Calculated properties

[r2SCAN with the gap of HSE06, with independent particles] SrCaSn2O6 [Pmc2_1]: largest principal refractive index in the long-wavelength limit = 1.93, oscillator energy in the single-oscillator model of refractive index dispersion = 9.6 eV
[r2SCAN, with independent particles] ScInTe3 [R3m], gap: own: largest principal refractive index in the long-wavelength limit = 3.22, oscillator energy in the single-oscillator model of refractive index dispersion = 3.0 eV